Ag2Na3H5 in C2/m, No. 12; DFT-HSE06; volume of the conventional unit cell: 347.1 Å³; number of atoms in the cell: 20; volume per atom: 17.36 Å³
layered LiCoO2 in R-3m, No. 166; DFT-PBE; volume of the conventional unit cell (hexagonal axes): 98.64 Å³; number of atoms in the cell: 12
NaInSe2 in R-3m, No. 166; PET-MAD-S 1.6+D3(BJ) (machine-learned potential); volume of the conventional unit cell (hexagonal axes, 12 atoms): 281.3 Å³
Sc2Ru3Cu3C2 in P-4m2, No. 115; DFT-PBE; volume of the conventional unit cell (Z = 1): 131.6 Å³; volume per atom: 13.16 Å³
La3GaP4 in Pmn21; r2SCAN+rVV10; volume of the conventional unit cell: 2078 Å³; number of formula units Z: 10
AgWF8 in P2_1/m, No. 11; r2SCAN+U; volume of the conventional unit cell: 276.8 Å³; number of atoms in the cell: 20; volume per atom: 13.84 Å³
Bi4Se3 in C2/m, No. 12; PBE+D3(BJ); volume of the conventional unit cell (Z = 2): 417.3 Å³; volume per atom: 29.81 Å³
InSbBr6 in C2, No. 5; optB86b-vdW; volume of the conventional unit cell: 520.5 Å³; number of formula units Z: 2; volume per atom: 32.53 Å³
Mg2MnTaO6 in P1, No. 1; r2SCAN+U; volume of the conventional unit cell (Z = 1): 106.1 Å³
HfS2 in R-3m, No. 166; vdW-DF3-opt1; volume of the conventional unit cell (hexagonal axes): 200.2 Å³; number of formula units Z: 3
FeSi-type PdGa; DFT (LDA); volume of the conventional unit cell (8 atoms): 113.0 Å³
Hf2VN3 in P-3m1, No. 164; PET-MAD-S 1.6 (machine-learned potential); volume of the conventional unit cell: 64.08 Å³; number of formula units Z: 1